| compound | space group | case | functional | result |
|---|---|---|---|---|
| V2GaC MAX phase | - | - | DFT (PBEsol) | formation energy per atom -0.59 eV per atom |
| YBiFe2O6 | #146 | - | r²SCAN+U and HSE06 | electronic dielectric constant 5.69; ionic dielectric constant 25.7; optical index n 2.39; birefringence 0.111; optical reflectivity at photon energies below Eg 0.168; electronic contribution to the polarizability 17.5 Å³ per formula unit |
| SrCu2O2 | #141 | - | r2SCAN meta-GGA | V/N 14.7 Å3/atom |
| PbIn2NpBr8 | P2/m | - | r²SCAN+U | magnetization 0.075 T |
| La3RhIn2Al3 | #189 | - | r2SCAN meta-GGA | ε″ (interband, 3 eV) 14; ε″ (interband, 5 eV) 8.6 |
| SrZrN2 (10-11) surface | #166 | outermost layer half a layer of Sr, subsurface N | r2SCAN meta-GGA | outward displacement of the outermost Sr atoms relative to the slab centre 0.28 Å |
| Cd3Zn3SeTe5 | #156 | 1.5 GPa | B1WC | calculated band gap Eg 1.19 eV |
| Sr2BiVO6 | #36 | holes | r²SCAN + SOC | highest power factor normalised by the relaxation time at 300 K 8.5 ×10¹⁰ W/(m K² s); highest power factor normalised by the relaxation time at 600 K 13 ×10¹⁰ W/(m K² s); highest power factor normalised by the relaxation time at 900 K 16 ×10¹⁰ W/(m K² s) |
| ordered Pb2AsS3I0.5Cl0.5 | #31 | - | r²SCAN+rVV10 shifted to the HSE06 gap | long-wavelength index of refraction 2.82; electronic dielectric constant 7.94; refractive index at a wavelength of 589 nm 3.10; optical birefringence (λ → ∞) 0.133; birefringence (λ = 589 nm) 0.180; absorption threshold for vertical transitions at α = 1 μm⁻¹ 2.76 eV |
| ordered Mg1.5Zn0.5Pt | #65 | - | r2SCAN meta-GGA | real part of the relative permittivity at 633 nm -21; imaginary relative permittivity (2nk) at 633 nm 12 |
| Ca2SnTe3 | Immm | (010) surface, 9.5 Å film | DFT (PBEsol) | surface electron affinity 3.38 eV |
| SnGeO3 | #148 | - | r2SCAN meta-GGA | density 5.15 g/cm³; energy relative to competing phases 1 meV atom⁻¹; E_coh per atom 4.80 eV per atom |
| orthorhombic V2MoO8(010) on a cubic CsPbCl3(110) substrate | - | - | r²SCAN+rVV10 | work of separation W_sep 0.30 J/m^2; minimum interfacial distance 2.46 Å |
| Al3AsSb2 | #156 | -0.8% biaxial strain parallel to (0001) | r2SCAN meta-GGA | lattice parameter along the a axis 4.221 Å; c lattice constant 10.47 Å; density 4.103 g/cm³; average nearest-neighbor distance 2.558 Å; min. Sb–1NN distance 2.623 Å; longest Sb bond length in the first coordination shell 2.669 Å |
| ZrNiAs | #194 | - | r2SCAN meta-GGA | partial DOS of Zr 4d states at EF per eV and Zr atom 0.14; partial DOS of Ni 3d states at EF per eV and Ni atom 0.10; partial DOS of As 4s states at EF per eV and As atom 0.003; partial DOS of As 4p states at EF per eV and As atom 0.020 |
| NpSe2Cl2 | #12 | - | r²SCAN+rVV10 | maximum spin moment within an atomic sphere 3.16 μB |